Ba₂P₇I (space group P2₁/m) / HSE06 / calculated least direct gap: 2.55 eV / calculated band gap with spin-orbit coupling: 2.31 eV / calculated least direct gap with spin-orbit coupling: 2.55 eV
CdZnSbAs (space group P212121) / HSE06 / calculated least direct gap: 0.77 eV
MgPb₂Se₃ (space group P2₁/m) / HSE06 / calculated least direct gap: 1.53 eV / calculated band gap with spin-orbit coupling: 0.73 eV
IrZnCaO₅ (space group C2/c) / HSE06 / calculated least direct gap: 1.57 eV